compound, symmetry, method, result
CuMn4Te8, #216, PBEsol, unit cell volume 1248 Å³; number of atoms in the cell 52; volume per atom 24.00 Å³
SnSi5GeC5, #8, PBE, unit cell volume 309.8 Å³; number of formula units Z 2
Ca5NbO6, C2/m, HSE06, conventional cell volume (Z = 2) 314.8 Å³; volume per atom 13.12 Å³
SnCaS2, #141, r2SCAN+rVV10, cell volume V 379.0 Å³; number of formula units Z 4
Fe64Si63As, #221, r2SCAN, unit-cell volume 1302 Å³; number of formula units Z 1
Ti3Nb2C2N3, Imm2, MACE-MPA-0 (machine-learned potential), unit cell volume 206.5 Å³; number of formula units Z 2
Bi6MgO4(PO4)4, P-1, r2SCAN, volume of the conventional unit cell (31 atoms) 410.8 Å³; volume per atom 13.25 Å³
Zn6S4SeTe, #156, PBEsol, unit cell volume (12 atoms) 252.9 Å³
AlTe, #194, r2SCAN+D3(BJ), unit cell volume (Z = 2) 98.60 Å³; volume per atom 24.65 Å³
CsK3Ag4F12, P422, PBEsol, unit-cell volume 325.7 Å³; number of atoms in the cell 20; volume per atom 16.29 Å³
CaSbO3, #221, r2SCAN, cell volume 70.84 Å³; number of atoms in the cell 5
In2Ni3Au, #187, MACE-MPA-0 (machine-learned potential), unit cell volume (Z = 1) 103.1 Å³; volume per atom 17.18 Å³